MACE-MPA-0 (machine-learned potential) run on Ta2GaC MAX phase (space group P63/mmc) finished: volume = 14.4 Å³/atom
SCAN+rVV10 run on La₂Ti₂SiO₉ (space group C2/m) (remark: doubtful: it includes the strain energy of another functional's geometry) finished: formation energy = -3.66 eV/atom
dielectric-dependent PBE0 run on amorphous Sc₀.₇Sn₀.₃O₁.₄₁N₀.₁₆ in contact with 4H-SiC (remark: a learned potential made the glass) finished: calculated insulator gap = 3.855 eV
r²SCAN + SOC run on KCuZrS₃ (space group Cmcm) (remark: The undoped crystal's own electrons and holes change the coefficient by 10 μV/K or more up to 10¹⁹ per cm³ at 900 K, and the second set's often at heavier doping and lower temperature too. Those values hang on the gap, and on giving electrons and holes the same relaxation time. r2SCAN usually makes a gap too narrow. HSE06 gives these bands a gap of 1.49 eV) finished: undoped conductivity over relaxation time (600 K) = 0.0036 ×10¹⁸ per Ω m s, undoped conductivity over relaxation time (900 K) = 0.088 ×10¹⁸ per Ω m s
DFT (r2SCAN) run on crystalline HfZrN₂ in contact with amorphous ZrO₂, with 2 interfacial O atoms per nm² (remark: a learned potential made the glass) finished: work function of the parted electrode = 4.644 eV, unrelaxed work of separation = 4.552 J/m²
hybrid DFT (HSE06) run on LaCoNb2O7Br (space group P4/mmm), +0.75% biaxial strain in the (001) plane finished: largest spin moment on one atom = 2.700 μB
r²SCAN+U+rVV10 run on VHCl₄ (space group C2/c) finished: hole mass within layers = 2.5 m_e, hole density of states mass = 4.5 m_e, effective density of valence states at 300 K = 2.4e+20 per cm³, distance to the next valence band of its spin = 0.00 eV, distance to the valence top of the other spin = 0.98 eV
r²SCAN+rVV10 run on Al₄Sb₃As(100) surface (space group P4̄3m), terminated by a half-occupied layer of Sb, with 2 Al beneath, from the bulk band edges finished: surface ionization energy = 5.30 eV
DFT (r2SCAN) run on Co₇Al₃ (space group C2/m) finished: density = 7.17 g/cm³, energy above competing phases = 34 meV/atom, cohesive energy = 4.67 eV/atom, states at Fermi level = 0.51 per eV per atom
hybrid DFT (HSE06) run on Sr₂GeO₄ (space group I4/mmm) (remark: without LO-TO splitting) finished: highest zone-center phonon frequency = 616 cm-1
r²SCAN+rVV10 run on K₂Mn₂C₁₂O₁₂·2H₂O (space group P2₁/c) finished: elastic constant (C44) = 8.8 GPa, elastic constant (C55) = 22.8 GPa, elastic constant (C66) = 15.8 GPa, elastic constant (C15) = -4.4 GPa, elastic constant (C25) = 2.9 GPa, elastic constant (C35) = 3.2 GPa
DFT (r2SCAN) run on SrAlH4I (space group C2/m) finished: field gradient Vzz (Sr) = -0.99 ×10²¹ V/m², field gradient's asymmetry (Sr) = 0.87, quadrupole coupling size (Sr) = 7.28 MHz, highest NQR line (Sr) = 1.13 MHz, field gradient Vzz (Al) = 1.94 ×10²¹ V/m², field gradient's asymmetry (Al) = 0.42
DFT (r2SCAN) run on ZnGe2I6 (space group P-3m1) finished: net magnetic moment = 0.00 μB/atom
r²SCAN+U run on Co₂Ta₂O₇ (space group C2/m) finished: field gradient Vzz (Co) = 5.43 ×10²¹ V/m², field gradient's asymmetry (Co) = 0.23, quadrupole coupling size (Co) = 55.2 MHz, highest NQR line (Co) = 11.8 MHz, field gradient Vzz (Ta) = 4.41 ×10²¹ V/m², field gradient's asymmetry (Ta) = 0.32
r²SCAN+U run on Sr₃TiMoO₇ (space group Imm2) finished: nearest neighbours (Mo–O) = 1.95 Å, nearest neighbours (Ti–O) = 1.95 Å, nearest neighbours (Sr–O) = 2.44 Å
hybrid DFT (HSE06) run on CuAl₂Br₈ (space group C2/m) finished: sizes of the largest moments within atomic spheres (Cu) = 0.57 μB
hybrid DFT (HSE06) run on Cu₂HgGeTe₃S (space group Cm) finished: net magnetic moment = 0.00 μB/atom
DFT (r2SCAN) run on Sr₅LaV₂O₇N₃ (space group P2₁) finished: shear modulus = 50 GPa, Young's modulus = 122 GPa
r²SCAN+rVV10 run on Ba₂SmInS₅ (space group Cmc2₁) finished: mean Bader charge (Ba) = 1.49 e, mean Bader charge (Sm) = 1.93 e, mean Bader charge (In) = 1.30 e, mean Bader charge (S) = -1.24 e
DFT (r2SCAN) run on Ti₂IrZn₂ (space group Cmmm) finished: net magnetic moment = 0.00 μB/atom
DFT (r2SCAN) run on LaScTiIr₂ (space group I4̄m2) finished: permittivity at 633 nm (ε1) = 3.0, permittivity at 633 nm (ε2) = 16
hybrid DFT (HSE06) run on BaCa₂Mg(110) surface (space group P4/mmm), 11.1 Å film finished: density of states within about 0.2 eV of the Fermi level = 1.145 states/eV per atom
DFT (r2SCAN) run on Heusler Ni₂TaGa(110) surface, Ni₂TaGa-terminated, with Ni₂TaGa beneath finished: tensile surface stress averaged over directions = 3.3 N/m
DD-RSH-CAM run on HoCuS₂ (space group Pnma), V_S defect, site 4c at 0.3 0.25 0.26 (remark: further charges may be stable; 4f levels left out) finished: transition level above valence band (+2/0) = 1.63 eV, transition level below conduction band (+2/0) = 1.40 eV
r²SCAN+rVV10 run on C₁₆H₂₀CoMo₆N₆O₂₂ (space group P1̄) finished: calculated least direct gap = 1.40 eV
DFT (r2SCAN) run on BaLaFeSnO₆ (space group Pc) (remark: not the ground state) finished: elastic Debye temperature = 467.8 K
DFT (r2SCAN) run on Ti2MnPt (space group Fm-3m) finished: volume = 15.1 Å³/atom
r²SCAN+rVV10 with HSE06 band edges run on 3R-MoSeS, V_S defect finished: unpaired electrons (charge 0) = 0.00, unpaired electrons (charge -1) = 1, unpaired electrons (charge -2) = 2
r²SCAN+U+rVV10 run on RbMoCl6 (space group Cm) finished: elastic constant (C46) = 0.6 GPa
EAM (force field) run on Fe₃CoNi (space group Cmcm) (remark: doubtful: it relaxed to a cell whose proportions differ from the given one's by over 8%) finished: bulk modulus = 163 GPa
DFT (r2SCAN) run on W3NiB3 (space group Cmcm) finished: unscreened plasma energy of free electrons = 4.22 eV, least unscreened plasma energy over polarisations = 3.90 eV, sunlight absorbed by an opaque piece = 41 %, daylight through a 10 nm film = 18 %, width of hyperbolic range = 0.00 eV, mean interband ε2 from 800 to 2500 nm = 44
r²SCAN with HSE06 band edges run on InNbO4 (space group P2/c), interstitial In, in the growth that favours it most (remark: further charges may be stable) finished: formation energy with Fermi level at valence band top (charge +3) = -6.30 eV, formation energy with Fermi level at valence band top (charge +2) = -2.47 eV